Formula	Space group	Method	Result	experimental value
AlCu2Hf2InPd2	P-4m2	r2SCAN	shear modulus 45.8 GPa; Young's modulus 125 GPa; Poisson ratio 0.36; density 10.8 g/cm³; hydrostatic bulk modulus 153 GPa; universal anisotropy index 2.1	-
B2TaV	Amm2	r2SCAN	shear modulus 230 GPa; Young's modulus 547 GPa	-
AgScZr2	Pmma	r2SCAN	shear modulus 32.1 GPa; Young's modulus 86.0 GPa; Poisson ratio 0.34; density 6.38 g/cm³; hydrostatic bulk modulus 88.9 GPa; universal anisotropy index 0.79	-
C9H10BF3N3P	P21	r²SCAN+rVV10	shear modulus 4.9 GPa; Young's modulus 13.1 GPa; Poisson ratio 0.33; density 1.58 g/cm³; hydrostatic bulk modulus 11.6 GPa; universal anisotropy index 1.1	-
akimotoite (magnesium metasilicate)	-	r2SCAN	shear modulus 134 GPa; Young's modulus 332 GPa; Poisson ratio 0.24; density 3.80 g/cm³; hydrostatic bulk modulus 210 GPa; universal anisotropy index 0.55	shear modulus = 132 GPa (akimotoite), Poisson's ratio = 0.24 (akimotoite), density = 3.807 g/cm³ (ilmenite, 298 K), bulk modulus = 212 GPa (ilmenite, 300 K); MgSiO3 (phase not stated): Young's modulus = 90 GPa (ceramic)
S3Sb8	R-3m	r²SCAN+rVV10	shear modulus 23.6 GPa; Young's modulus 58.8 GPa; Poisson ratio 0.24; density 5.80 g/cm³; hydrostatic bulk modulus 31.2 GPa; universal anisotropy index 3.1	-
CoNiSc2	Fm-3m	r2SCAN	shear modulus 64.7 GPa; Young's modulus 161 GPa; Poisson ratio 0.25; density 5.47 g/cm³; hydrostatic bulk modulus 106 GPa; universal anisotropy index 0.00	-
InTi3	I4/mmm	r2SCAN	shear modulus 59 GPa	-
BaSrAuZn	Amm2	r2SCAN	shear modulus 10.6 GPa; Young's modulus 28.3 GPa; Poisson ratio 0.34; density 6.21 g/cm³; hydrostatic bulk modulus 28.0 GPa; universal anisotropy index 0.28	-
NbO4Ti	I41md	r2SCAN	shear modulus 99 GPa; Young's modulus 259 GPa	-
aluminum tantalate	P2/c	r2SCAN	shear modulus 112 GPa; Young's modulus 289 GPa	-
CsFeI3	C2/c	r²SCAN+U+rVV10	shear modulus 6.1 GPa; Young's modulus 16.2 GPa; Poisson ratio 0.33; density 4.90 g/cm³; hydrostatic bulk modulus 15.9 GPa; universal anisotropy index 3.8	-
B6Ni21Sb2	Fm-3m	r2SCAN	shear modulus 79 GPa; Young's modulus 213 GPa	-
Ir2SiZr	Cmcm	r2SCAN	shear modulus 102 GPa; Young's modulus 269 GPa	-
Ag2PdZn3	P4/mmm	r2SCAN	shear modulus 28.8 GPa; Young's modulus 80.0 GPa; Poisson ratio 0.39; density 9.55 g/cm³; hydrostatic bulk modulus 118 GPa; universal anisotropy index 8.9	-
Cu2HgGeSe3S	Cm	r2SCAN	shear modulus 25 GPa; Young's modulus 68 GPa	-
FeH6Sr2	Fm-3m	r2SCAN	shear modulus 37.5 GPa; Young's modulus 91.6 GPa; Poisson ratio 0.22; density 3.88 g/cm³; hydrostatic bulk modulus 54.9 GPa; universal anisotropy index 0.16	-
Ag2MnSe4Si	Pmn21	r2SCAN	shear modulus 14 GPa; Young's modulus 38 GPa	-
Fe2TiAl	Fm-3m	r2SCAN	shear modulus 113 GPa; Young's modulus 283 GPa	-
Co4NbRh	F-43m	r2SCAN	shear modulus 81.7 GPa; Young's modulus 219 GPa; Poisson ratio 0.34; density 9.64 g/cm³; hydrostatic bulk modulus 224 GPa; universal anisotropy index 0.04	-
BaO12Rh2Se4	P2/c	r2SCAN	shear modulus 29.0 GPa; Young's modulus 75.1 GPa; Poisson ratio 0.30; density 5.12 g/cm³; hydrostatic bulk modulus 59.6 GPa; universal anisotropy index 0.61	-
YPtGe	Pnma	r2SCAN	shear modulus 61 GPa; Young's modulus 158 GPa	-
Fe16Hf6Si7	Fm-3m	r2SCAN	shear modulus 69.4 GPa; Young's modulus 182 GPa; Poisson ratio 0.31; density 9.30 g/cm³; hydrostatic bulk modulus 160 GPa; universal anisotropy index 0.00	-
O3TiY	Cc	r²SCAN+U	shear modulus 72.5 GPa; Young's modulus 186 GPa; Poisson ratio 0.29; density 4.81 g/cm³; hydrostatic bulk modulus 141 GPa; universal anisotropy index 0.38	O3TiY (GdFeO3-type perovskite, Pnma): bulk modulus = 163 GPa (isothermal, from high-pressure compression)